crystal	space group	system	functional	result	experiment
AgHg2In	P4/mmm	-	r2SCAN	energy of formation 0.05 eV/atom	-
zinc blende ZnS	-	+2% uniaxial strain along [110], other dimensions held	r2SCAN	mean electron mass 0.19 m_e	unstrained ZnS (cubic, F-43m): electron mass = 0.34 m_e
Cs2LiBiF6	Fm-3m	-	r2SCAN	energy of formation -2.87 eV/atom	-
Cu4TiTe4	P-43m	-	derived from a calculation of effective masses (r²SCAN on HSE06's structure, without spin-orbit coupling)	complexity factor of the electrons 10.4	-
Fe3As2P4	Pnnm	-	r2SCAN	density 6.09 g/cm³; energy above competing phases 38 meV/atom; cohesive energy 4.00 eV/atom	-
Li2BaTiTe4	I-42m	-	r2SCAN	density 4.45 g/cm³; energy above competing phases 73 meV/atom; cohesive energy 3.58 eV/atom	-
YFe2H6	P4/nmm	-	r2SCAN	largest atomic moment 2.87 μB; magnetisation 0.00 T; size of the spin polarisation at Fermi level 0.0 %; lead of parallel spins over the best other order -55 meV per magnetic atom	-
NaAlSn2S6	I-42d	-	r2SCAN	energy of formation -0.81 eV/atom	-